r2SCAN gives Au2PtCa8 [C2/m, #12] a Ca 3d partial density of states at the Fermi level per eV per Ca atom of 0.47, a Pt 5d partial density of states at the Fermi level per eV per Pt atom of 0.057 and an Au 5d partial density of states at the Fermi level per eV per Au atom of 0.029.
r2SCAN gives GaNiSi [F-43m, #216] a Ni 3d partial density of states at the Fermi level per eV per Ni atom of 0.23, a Ga 4s partial density of states at the Fermi level per eV per Ga atom of 0.029, a Ga 4p partial density of states at the Fermi level per eV per Ga atom of 0.22 and a Si 3p partial density of states at the Fermi level per eV per Si atom of 0.32.
r2SCAN gives Mn2VSn [Fm-3m] a Mn 3d partial density of states at the Fermi level per eV per Mn atom of 0.092, a V 3d partial density of states at the Fermi level per eV per V atom of 0.32, a Sn 5s partial density of states at the Fermi level per eV per Sn atom of 0.009 and a Sn 5p partial density of states at the Fermi level per eV per Sn atom of 0.098.
r2SCAN predicts that Zn9Hf2La [R-3m, #166] has a La 5d partial density of states at the Fermi level per eV per La atom of 0.89, a La 4f partial density of states at the Fermi level per eV per La atom of 0.099, a Hf 5d partial density of states at the Fermi level per eV per Hf atom of 1.37 and a Zn 3d partial density of states at the Fermi level per eV per Zn atom of 0.013.